DFT results

At the r2SCAN+rVV10 level, SiOxNy glass (O:N = 74:26) (remark: a learned potential made the glass; the cells have voids) shows a harmonic specific heat at 100 K of 0.224 J/g·K, a harmonic specific heat at 150 K of 0.376 J/g·K, a harmonic specific heat at 200 K of 0.508 J/g·K, a harmonic specific heat at 250 K of 0.621 J/g·K, a harmonic specific heat at room temperature of 0.717 J/g·K and a harmonic specific heat at 400 K of 0.865 J/g·K. According to r2SCAN+rVV10, SiBCaOxNy glass (Si:B:Ca = 78:13:9, O:N = 29:71) (remark: a learned potential made the glass) has a harmonic specific heat at 100 K of 0.201 J/g·K, a harmonic specific heat at 150 K of 0.352 J/g·K, a harmonic specific heat at 200 K of 0.489 J/g·K, a harmonic specific heat at 250 K of 0.609 J/g·K, a harmonic specific heat at room temperature of 0.711 J/g·K and a harmonic specific heat at 400 K of 0.866 J/g·K. According to r2SCAN+rVV10, Nb0.33Al0.29Ti0.2Ge0.18O2.02 glass (remark: a learned potential made the glass) has a harmonic specific heat at 500 K of 0.694 J/g·K and a harmonic specific heat at 600 K of 0.724 J/g·K. According to r2SCAN+rVV10, Hf0.6Y0.34Si0.06O1.83 glass (remark: a learned potential made the glass) has a harmonic specific heat at 500 K of 0.375 J/g·K and a harmonic specific heat at 600 K of 0.387 J/g·K. At the r2SCAN+rVV10 level, Hf0.51Sc0.49O1.755 glass (remark: a learned potential made the glass) shows a harmonic specific heat at 100 K of 0.143 J/g·K, a harmonic specific heat at 150 K of 0.224 J/g·K, a harmonic specific heat at 200 K of 0.288 J/g·K, a harmonic specific heat at 250 K of 0.335 J/g·K, a harmonic specific heat at room temperature of 0.369 J/g·K and a harmonic specific heat at 400 K of 0.412 J/g·K. According to r2SCAN+rVV10, Hf0.64Al0.18Zr0.18O1.91 glass (remark: a learned potential made the glass) has a harmonic specific heat at 500 K of 0.386 J/g·K and a harmonic specific heat at 600 K of 0.400 J/g·K. At the r2SCAN+rVV10 level, AlBSiOxNy glass (Al:B:Si = 47:34:19, O:N = 95:5) (remark: a learned potential made the glass) shows a harmonic specific heat at 100 K of 0.259 J/g·K, a harmonic specific heat at 150 K of 0.426 J/g·K, a harmonic specific heat at 200 K of 0.573 J/g·K, a harmonic specific heat at 250 K of 0.698 J/g·K, a harmonic specific heat at room temperature of 0.802 J/g·K and a harmonic specific heat at 400 K of 0.959 J/g·K. According to r2SCAN+rVV10, SiMgOxNy glass (Si:Mg = 72:28, O:N = 60:40) (remark: a learned potential made the glass) has a harmonic specific heat at 100 K of 0.233 J/g·K, a harmonic specific heat at 150 K of 0.397 J/g·K, a harmonic specific heat at 200 K of 0.539 J/g·K, a harmonic specific heat at 250 K of 0.657 J/g·K, a harmonic specific heat at room temperature of 0.755 J/g·K and a harmonic specific heat at 400 K of 0.899 J/g·K. According to r2SCAN+rVV10, Ge32Sb16Se31Te21 glass (remark: a learned potential made the glass) has a harmonic specific heat at 500 K of 0.262 J/g·K and a harmonic specific heat at 600 K of 0.263 J/g·K. According to r2SCAN+rVV10, amorphous Zn53Sn38Ga9 oxide (remark: a learned potential made the glass) has a harmonic specific heat at 500 K of 0.502 J/g·K and a harmonic specific heat at 600 K of 0.517 J/g·K. At the r2SCAN+rVV10 level, Al0.68Ti0.2Si0.12O1.66 glass (remark: a learned potential made the glass) shows a harmonic specific heat at 500 K of 0.955 J/g·K and a harmonic specific heat at 600 K of 1.01 J/g·K. According to r2SCAN+rVV10, Zr0.55Y0.45O1.775 glass (remark: a learned potential made the glass) has a harmonic specific heat at 500 K of 0.529 J/g·K and a harmonic specific heat at 600 K of 0.544 J/g·K. According to r2SCAN+rVV10, amorphous Ti35Te65 oxide (remark: a learned potential made the glass) has a harmonic specific heat at 500 K of 0.508 J/g·K and a harmonic specific heat at 600 K of 0.525 J/g·K. According to r2SCAN+rVV10, Si0.76Ba0.17B0.07O1.795 glass (remark: a learned potential made the glass) has a harmonic specific heat at 500 K of 0.748 J/g·K and a harmonic specific heat at 600 K of 0.794 J/g·K. At the r2SCAN+rVV10 level, Ge37Sb19Se44 glass (remark: a learned potential made the glass) shows a harmonic specific heat at 500 K of 0.289 J/g·K and a harmonic specific heat at 600 K of 0.291 J/g·K. At the r2SCAN+rVV10 level, amorphous Al62Hf24Sc14 oxide (remark: a learned potential made the glass) shows a harmonic specific heat at 500 K of 0.610 J/g·K and a harmonic specific heat at 600 K of 0.638 J/g·K.